Computed values

[r2SCAN meta-GGA] MoSiAs2 (I-42d): volume of the conventional unit cell = 355.2 Å³, number of formula units Z = 4, volume per atom = 22.20 Å³
[r2SCAN meta-GGA] ordered In0.25Al0.75As0.25P0.75 (Pmm2): volume of the unit cell = 178.1 Å³, number of atoms in the cell = 8
[r2SCAN meta-GGA] vanadium nickel silicide V12NiSi3 (Pmmm): volume of the unit cell = 203.2 Å³, number of atoms in the cell = 16
[MACE-MPA-0 (machine-learned potential)] Mg3Hg4S5Se2 (R3m): unit cell volume (hexagonal axes) = 1118 Å³, number of atoms in the cell = 42, volume per atom = 26.62 Å³
[MACE-MPA-0 (machine-learned potential)] lead mercury telluride PbHg3Te4 (P-43m): unit-cell volume (Z = 1) = 321.3 Å³
[HSE06 hybrid DFT] MgNiZrTi3O10 (P2/m): unit cell volume (32 atoms) = 376.6 Å³, volume per atom = 11.77 Å³
[r2SCAN meta-GGA] Ca3AsH3 (Pm-3m): unit-cell volume = 166.8 Å³, number of atoms in the cell = 7
[r2SCAN+rVV10] BiGaO2(CO3) (Pnma): conventional cell volume = 363.8 Å³, number of formula units Z = 4